{"compound": "hexagonal La3FeGaS7", "space_group": "No. 173", "method": "r²SCAN and HSE06", "remark": "signs depend on the cell's orientation", "piezoelectric coefficient d14 [pC/N]": 2.4, "piezoelectric coefficient d15 [pC/N]": -3.6, "piezoelectric coefficient d31 [pC/N]": -19.7, "piezoelectric coefficient d33 [pC/N]": 54.8}
{"compound": "stannite Cu2BeSnS4", "method": "HSE06 hybrid DFT", "calculated E_g [eV]": 1.16}